Simulation summary

Within PBE (216 sites) and PyCCE, NV⁻ in diamond (ε = (−1, −1, 0)%, [¹³C] = 3%) is found to have an isotropic part of the ¹³C hyperfine tensor at C1 of 124 MHz, a nuclear-spin quantum memories per color center of 1.04 and a T<sub>2</sub>* of 0.500 µs.